Computed values

With r²SCAN, we obtain for AlFeGd3S7 (P63, hexagonal) a ΔE_hull of 8 meV/atom, a cohesive energy per atom of 5.25 eV atom⁻¹ and a density of 5.16 g/cm³.
With r²SCAN+U, we obtain for V4O7F5 (P1) a ΔE_hull of 41 meV/atom and a density of 3.48 g/cm³.
Calculations on Al4InSe7 (Pmn21, orthorhombic) with r²SCAN+rVV10 yield a ΔE_hull of 82 meV/atom, a cohesive energy per atom of 3.90 eV atom⁻¹ and a density of 3.96 g/cm³.
Calculations on MgS4SnTl2 (I-42m, tetragonal) with r²SCAN+rVV10 yield a ΔE_hull of 30 meV/atom, a cohesive energy per atom of 3.57 eV atom⁻¹, a density of 5.66 g/cm³ and a DFT+SOC formation energy of -0.744 eV atom⁻¹.
Calculations on Ti3O3N2 (Cmcm) with r²SCAN yield a ΔE_hull of 14 meV/atom, a cohesive energy per atom of 6.62 eV atom⁻¹ and a density of 3.99 g/cm³.
Calculations on C4HgN4S4Zn (I-4, tetragonal) with r²SCAN yield a ΔE_hull of 274 meV/atom, a cohesive energy per atom of 4.43 eV atom⁻¹, a density of 2.91 g/cm³ and a DFT+SOC formation energy of 0.093 eV atom⁻¹.
Calculations on Mn2PS6 (P-31m) with r²SCAN+rVV10 yield a ΔE_hull of 34 meV/atom, a cohesive energy per atom of 3.82 eV atom⁻¹ and a density of 3.42 g/cm³.
With r²SCAN+rVV10, we obtain for AuCdKS2 (P2/c, monoclinic) a ΔE_hull of 6 meV/atom, a cohesive energy per atom of 3.26 eV atom⁻¹, a density of 5.42 g/cm³ and a DFT+SOC formation energy of -0.813 eV atom⁻¹.
Calculations on CoF6Rb2Zn (Fm-3m, cubic) with r²SCAN+U yield a ΔE_hull of 2 meV/atom and a density of 4.87 g/cm³.
With r²SCAN, we obtain for LuNa2O8PW (Ibca, orthorhombic) a ΔE_hull of 21 meV/atom, a cohesive energy per atom of 5.86 eV atom⁻¹, a density of 5.13 g/cm³ and a DFT+SOC formation energy of -2.739 eV atom⁻¹.
With r²SCAN+rVV10, we obtain for CsS8Tl2U3 (Cm, monoclinic) a ΔE_hull of 68 meV/atom, a cohesive energy per atom of 4.84 eV atom⁻¹, a density of 5.57 g/cm³ and a DFT+SOC formation energy of -1.392 eV atom⁻¹.
With r²SCAN+rVV10, we obtain for (NH4)2TiF6 (P-3m1) a ΔE_hull of 0.0 meV/atom, a cohesive energy per atom of 4.09 eV atom⁻¹ and a density of 2.39 g/cm³.
With r²SCAN+U, we obtain for BFeH2O6P (P3221, trigonal) a ΔE_hull of 0.0 meV/atom and a density of 3.13 g/cm³.
Calculations on C6H12BO4N2Br (P1, triclinic) with r²SCAN+rVV10 yield a ΔE_hull of 152 meV/atom, a cohesive energy per atom of 4.58 eV atom⁻¹ and a density of 1.68 g/cm³.
Calculations on CaH8Mg2Os (P-3m1, trigonal) with r²SCAN yield a ΔE_hull of 14 meV/atom, a cohesive energy per atom of 3.16 eV atom⁻¹, a density of 4.12 g/cm³ and a DFT+SOC formation energy of -0.463 eV atom⁻¹.
Calculations on Br2Cl2PdRb2 (Cmmm, orthorhombic) with r²SCAN+rVV10 yield a ΔE_hull of 0.0 meV/atom, a cohesive energy per atom of 3.17 eV atom⁻¹ and a density of 3.63 g/cm³.
Calculations on CdF6NaSc (P42nm, tetragonal) with r²SCAN yield a ΔE_hull of 20 meV/atom, a cohesive energy per atom of 4.66 eV atom⁻¹ and a density of 3.83 g/cm³.
With r²SCAN+U, we obtain for CoF4Sr (I4/mcm, tetragonal) a ΔE_hull of 69 meV/atom and a density of 4.33 g/cm³.
Calculations on H6O6PtRb2 (P-3, trigonal) with r²SCAN+rVV10 yield a ΔE_hull of 6 meV/atom, a cohesive energy per atom of 3.82 eV atom⁻¹, a density of 4.74 g/cm³ and a DFT+SOC formation energy of -1.234 eV atom⁻¹.
Calculations on Nd3O12Sb5 (I-43m, cubic) with r²SCAN (remark: 4f levels left out) yield a ΔE_hull of 0.0 meV/atom, a density of 6.08 g/cm³ and a DFT+SOC formation energy of -2.335 eV atom⁻¹.
Calculations on C5H3BrO2 (Pna21, orthorhombic) with r²SCAN+rVV10 yield a ΔE_hull of 316 meV/atom, a cohesive energy per atom of 5.04 eV atom⁻¹ and a density of 2.21 g/cm³.
Calculations on K3STe2 (P-62m, hexagonal) with r²SCAN+rVV10 yield a ΔE_hull of 34 meV/atom, a cohesive energy per atom of 2.83 eV atom⁻¹, a density of 2.97 g/cm³ and a DFT+SOC formation energy of -1.019 eV atom⁻¹.
Calculations on C25H28O4 (P1) with r²SCAN+rVV10 yield a ΔE_hull of 150 meV/atom, a cohesive energy per atom of 4.92 eV atom⁻¹ and a density of 1.35 g/cm³.
With r²SCAN, we obtain for O3PdSr (Cmcm, orthorhombic) a ΔE_hull of 23 meV/atom, a cohesive energy per atom of 4.49 eV atom⁻¹ and a density of 6.56 g/cm³.
Calculations on CeCu2K2Se4 (C2/m, monoclinic) with r²SCAN+rVV10 yield a ΔE_hull of 0.0 meV/atom, a cohesive energy per atom of 4.08 eV atom⁻¹ and a density of 4.94 g/cm³.
With r²SCAN, we obtain for K2O7Se2 (C2/c, monoclinic) a ΔE_hull of 0.0 meV/atom, a cohesive energy per atom of 3.63 eV atom⁻¹ and a density of 3.20 g/cm³.
Calculations on FrTe4Y (P4/nbm, tetragonal) with r²SCAN+rVV10 yield a ΔE_hull of 0.0 meV/atom, a density of 6.05 g/cm³ and a DFT+SOC formation energy of -1.103 eV atom⁻¹.
Calculations on PbRa3Se4 (Cmmm, orthorhombic) with r²SCAN+rVV10 yield a ΔE_hull of 34 meV/atom, a cohesive energy per atom of 4.19 eV atom⁻¹, a density of 6.80 g/cm³ and a DFT+SOC formation energy of -1.793 eV atom⁻¹.
Calculations on Ag2Cl6InK (R3, rhombohedral) with r²SCAN+rVV10 yield a ΔE_hull of 35 meV/atom, a cohesive energy per atom of 3.08 eV atom⁻¹ and a density of 3.77 g/cm³.
Calculations on RbTlGe2Cl6 (C2/c) with r²SCAN+rVV10 yield a ΔE_hull of 41 meV/atom, a cohesive energy per atom of 3.21 eV atom⁻¹, a density of 3.57 g/cm³ and a DFT+SOC formation energy of -1.273 eV atom⁻¹.
Calculations on AgC2N3 (silver dicyanamide) (Pnma, orthorhombic) with r²SCAN+rVV10 yield a ΔE_hull of 423 meV/atom, a cohesive energy per atom of 5.10 eV atom⁻¹ and a density of 3.51 g/cm³.
Calculations on BrI3Te (Pmn21, orthorhombic) with r²SCAN+rVV10 yield a ΔE_hull of 54 meV/atom, a cohesive energy per atom of 1.81 eV atom⁻¹, a density of 4.73 g/cm³ and a DFT+SOC formation energy of -0.140 eV atom⁻¹.